monoclinic Ba2Fe3F10 (P21/c, No. 14) / hybrid DFT (HSE06) / largest magnitude of the magnetisation integrated over one Fe-centred atomic sphere: 3.46 Bohr magnetons
Hg4CdF12 (I4/mmm) / DFT (r2SCAN) / 5d orbital population per Hg atom (occupied states): 9.7 / band center ε_5d − E_F of occupied Hg states: -4.55 eV / 4d orbital population per Cd atom (occupied states): 10 / band center ε_4d − E_F of occupied Cd states: -5.74 eV / 2p orbital population per F atom (occupied states): 5.7 / band center ε_2p − E_F of occupied F states: -2.70 eV
non-crystalline ZrO2-HfO2-Ta2O5 (molar ratio 55.4:31.6:13) / r²SCAN+rVV10 (remark: a learned potential made the glass) / specific heat capacity in the harmonic approximation at 500 K: 0.406 J/g·K / specific heat capacity in the harmonic approximation at 600 K: 0.421 J/g·K
tetragonal CoNiAl2 (P4/mmm, No. 123) / DFT (r2SCAN) / unscreened intraband plasma energy: 6.12 eV / lowest of the three principal unscreened plasma energies: 5.57 eV / solar energy absorption of an opaque layer: 44 % / fraction of daylight transmitted by a 10-nm-thick film: 43 % / mean imaginary dielectric constant ε₂ due to interband transitions at wavelengths of 800 to 2500 nm: 11
orthorhombic TaNb2Sb3 (Imm2, No. 44), pressurized to 6 GPa / hybrid DFT (HSE06) / theoretical bandgap: 0.00 eV
CaYAgSe3 (P21/m) / r²SCAN+rVV10 / specific isochoric heat capacity c_v at T = 298 K: 0.304 J/g·K
monoclinic C3H4CuN3S (P21/c, No. 14) / r²SCAN+rVV10 / √⟨u_a²⟩ of N at 298 K: 0.119 Å / b-axis RMS displacement of N at 298 K: 0.123 Å / u_rms,∥c(N, 298 K): 0.106 Å / √⟨u_a²⟩ of H at 298 K: 0.202 Å / b-axis RMS displacement of H at 298 K: 0.217 Å / u_rms,∥c(H, 298 K): 0.212 Å
hexagonal MnRh6SiAs3 (P-6m2, No. 187) / DFT (r2SCAN) / modulus of elasticity in shear: 64.7 GPa / E: 175 GPa / Poisson's ratio: 0.36 / ρ: 9.49 g/cm^3 / bulk modulus of elasticity: 202 GPa / universal anisotropy: 0.13
orthorhombic Sc5Sb3 (Pnma, No. 62) / DFT (r2SCAN) / ⟨V_Bader⟩(Sc): 13.8 Å^3 / ⟨V_Bader⟩(Sb): 38.5 Å^3
monoclinic Ta3Nb3As3Sb2P (C2, No. 5), -2.25% isotropic strain within the (001) plane / PET-MAD-S 1.6+D3(BJ) (machine-learned potential) / strain-induced change in total energy: 23.14 meV per atom / ⟨σ_∥⟩ (tension positive): -9.525 GPa
orthorhombic MgCu2SiS4 (Pmn21, No. 31) / hybrid DFT (HSE06) / theoretical max. energy gap near E_F: 3.057 eV / theoretical occupied-unoccupied gap: 3.057 eV [measured: band gap = 3.2 eV (orthorhombic)]
K2GaH5 (P4/mmm) / DFT (PBEsol) / lowest Γ-point phonon frequency excluding acoustic modes (imaginary reported as negative): 91.76 cm^-1
tetragonal AgInSe2(110) covered by rhombohedral CuAlO2(01-12) / r²SCAN+rVV10 with HSE06 band edges / valence band discontinuity ΔE_v (positive if higher in CuAlO2): -0.60 eV / conduction band discontinuity ΔE_c (positive if higher in CuAlO2): 2.01 eV
hexagonal Pr3TiSb5(10-10) (P63/mcm, No. 193), terminated by Pr over Sb / r²SCAN+rVV10 / specific surface energy: 0.74 J/m2
Li6H2ClF3 (Cm) / DFT (PBEsol) / m_e*: 0.70 m₀
monoclinic K3BiPu2S6 (C2/m, No. 12) / r²SCAN+rVV10 shifted to the HSE06 gap / zero-frequency electronic refractive index: 2.21 / optical permittivity ε_opt: 4.87 / real part of the complex refractive index at 589 nm: 2.29 / long-wavelength refractive-index anisotropy: 0.183 / birefringence Δn at 589 nm: 0.228 / ν_d: 18